Calculated properties

When CuVOSe (space group Pmm2, No. 25) is calculated with PET-OMat-S (machine-learned potential) (remark: doubtful: it relaxed to a cell whose proportions differ from the given one's by over 8%), the conventional cell volume (Z = 1) is 66.46 Å³.

When C₁₀H₁₃ClN₄O₅S₂ (space group P1̄, No. 2) is calculated with r2SCAN+rVV10, the conventional cell volume (70 atoms) is 697.9 Å³ and the volume per atom is 9.970 Å³.

We ran HSE12 on Zr₆CuIn (space group Pm3̄, No. 200) and found that its conventional cell volume (Z = 1) is 170.9 Å³.

When BeZrTe (space group P3̄m1, No. 164) is calculated with r2SCAN meta-GGA, the conventional cell volume (Z = 2) is 128.9 Å³.

We ran r2SCAN meta-GGA on Rh2Zn4GeSi (space group P-6m2) and found that its conventional cell volume is 118.4 Å³ and its number of formula units Z is 1.

We ran DFT-LDA on KRbAl₂Te₄ (space group P2/m, No. 10) and found that its conventional cell volume (8 atoms) is 267.1 Å³ and its volume per atom is 33.39 Å³.

When La₃Cr₃Bi₄ (space group I4̄, No. 82) is calculated with DFT (PBE), the conventional cell volume (Z = 4) is 1134 Å³ and the volume per atom is 28.36 Å³.

We ran DFT-LDA on GaN (space group P6̄m2, No. 187) and found that its conventional cell volume is 19.77 Å³ and its number of formula units Z is 1.

We ran r2SCAN+rVV10 on MgGa₂Te₄ (space group R3̄m, No. 166) and found that its conventional cell volume (hexagonal axes, 21 atoms) is 640.7 Å³ and its volume per atom is 30.51 Å³.

We ran r2SCAN meta-GGA on PtAuTeO₆ (space group C2/c, No. 15) and found that its conventional cell volume is 459.4 Å³ and its number of atoms in the cell is 36.

We ran PBE+D3(BJ) on NbMo₃S₈ (space group Pmm2, No. 25) and found that its conventional cell volume is 210.0 Å³ and its number of formula units Z is 1.

When WS3 (space group P4/nmm) is calculated with optB88-vdW, the conventional cell volume (8 atoms) is 234.9 Å³.

When Sn (space group Imma, No. 74) is calculated with DFT (PBE), the conventional cell volume (4 atoms) is 115.5 Å³ and the volume per atom is 28.88 Å³.

When CaMg₂PAs (space group P3m1, No. 156) is calculated with vdW-DF3-opt1, the conventional cell volume is 110.1 Å³ and the number of formula units Z is 1.

We ran HSE06 hybrid DFT on NbWNi2Ge2 (space group Pmn21) and found that its conventional cell volume is 163.9 Å³ and its number of formula units Z is 2.

When TiFe2Si (space group Fm-3m) is calculated with SCAN, the conventional cell volume (16 atoms) is 180.2 Å³.

When NiAg₂In₃ (space group P3m1, No. 156) is calculated with r2SCAN meta-GGA, the conventional cell volume is 118.5 Å³ and the number of formula units Z is 1.

We ran optB86b-vdW on In₂GaAsBi₂ (space group I4̄m2, No. 119) and found that its conventional cell volume (Z = 2) is 400.9 Å³.

When BeGeN₂ (space group P4̄m2, No. 115) is calculated with HSE06 hybrid DFT, the conventional cell volume is 36.56 Å³ and the number of formula units Z is 1.

We ran PET-OMat-S (machine-learned potential) on CrW (space group Cmmm, No. 65) and found that its conventional cell volume (Z = 2) is 56.40 Å³.

When In₂PAs (space group P4̄m2, No. 115) is calculated with DFT (PBEsol), the conventional cell volume is 107.1 Å³ and the number of formula units Z is 1.

When MgHfAs2 (space group C2/m) is calculated with PET-OMat-S (machine-learned potential), the conventional cell volume (Z = 2) is 166.7 Å³.

We ran HSE06 hybrid DFT on TaVIr6Al4 (space group I4/mmm) and found that its conventional cell volume is 330.4 Å³ and its number of atoms in the cell is 24.

When W₂Ru₅Ni (space group Amm2, No. 38) is calculated with HSE06 hybrid DFT, the conventional cell volume (Z = 2) is 215.6 Å³.